Q: What does HSE06 give for W$_7$Ag (C2/m, no. 12)?
A: The unit cell volume (Z = 2) is 255.2 Å³.

Q: What does r²SCAN give for TiW$_5$AlCu (Pmm2, no. 25)?
A: The unit cell volume (Z = 1) is 121.1 Å³.

Q: What does r²SCAN give for VW$_5$Mo$_2$ (I4/mmm, no. 139)?
A: The unit cell volume (16 atoms) is 247.8 Å³ and the volume per atom is 15.49 Å³.

Task: estimate the r²SCAN result for Zr$_4$Ru$_7$P$_6$ (Im$\bar{3}$m, no. 229).
Answer: unit cell volume 500.1 Å³ and number of atoms in the cell 34

Task: estimate the r²SCAN result for HgPbZn$_2$Te$_4$ (C2/m, no. 12).
Answer: unit cell volume 436.3 Å³, number of atoms in the cell 16 and volume per atom 27.27 Å³

Task: estimate the PET-OMat-S (machine-learned potential) result for ReHfSe$_4$ (Cmmm, no. 65).
Answer: unit cell volume (Z = 2) 288.9 Å³ and volume per atom 24.08 Å³

Q: What does SOGGA give for LiAuC2 (P-6m2)?
A: The unit cell volume is 62.29 Å³ and the number of formula units Z is 1.

Task: estimate the SevenNet-l3i5 (machine-learned potential) result for Y$_2$O$_3$ (yttrium oxide) (R$\bar{3}$c, no. 167).
Answer: unit cell volume (hexagonal axes, 30 atoms) 448.9 Å³ and volume per atom 14.96 Å³

Q: What does PET-OMAD-S (machine-learned potential) give for AuAgAl (R3m, no. 160)?
A: The unit cell volume (hexagonal axes) is 147.9 Å³ and the number of formula units Z is 3.

Q: What does PET-OMat-S (machine-learned potential) give for BeZn$_2$PbTe$_4$ (P$\bar{4}$2m, no. 111)?
A: The unit cell volume (Z = 1) is 256.2 Å³ and the volume per atom is 32.03 Å³.

Task: estimate the r2SCAN+D3(BJ) result for C8H26Al2N4 (P-1) (remark: doubtful: the cell isn't fully relaxed).
Answer: unit cell volume (Z = 1) 326.2 Å³

Task: estimate the r2SCAN+U result for Pb$_2$V$_3$O$_9$ (Cc, no. 9).
Answer: unit cell volume (Z = 4) 766.1 Å³ and volume per atom 13.68 Å³

Q: What does r²SCAN give for Ca$_2$IrAgC (P4/mmm, no. 123)?
A: The unit cell volume (Z = 1) is 100.9 Å³ and the volume per atom is 20.17 Å³.

Task: estimate the r²SCAN result for CdZn$_3$Se$_3$Te (R3m, no. 160).
Answer: unit cell volume (hexagonal axes) 615.0 Å³ and number of formula units Z 3

Q: What does LDA give for HgS (R3m)?
A: The unit cell volume (hexagonal axes) is 894.9 Å³ and the number of atoms in the cell is 36.

Task: estimate the PBEsol result for RbBaInP$_2$ (P$\bar{4}$m2, no. 115).
Answer: unit cell volume 195.1 Å³ and number of formula units Z 1